DFT results

r2SCAN run on CaPtPb2O6 (Cmmm, orthorhombic), ε_[100] = +4.5%, uniaxial (remark: without LO-TO splitting) finished: highest-frequency Γ mode without LO–TO splitting = 606 cm-1